DFT results

At the r2SCAN+rVV10 level, Sn₄Ca₃Te₈ in C2/m shows a number of 5s electrons per tin atom in filled states of 1.8, a DOS-weighted average of E − EF over occupied Sn 5s states of -6.23 eV, a number of 5p electrons per tin atom in filled states of 2.0, a number of 5s electrons per tellurium atom in filled states of 1.8, a DOS-weighted average of E − EF over occupied Te 5s states of -10.96 eV and a number of 5p electrons per tellurium atom in filled states of 4.7.
At the r2SCAN+U level, Ti₂CaO₄ in I4₁/a shows an in-plane (ab) electron effective mass of 1.9 mₑ and an electron effective mass me* along the c direction of 5.6 mₑ.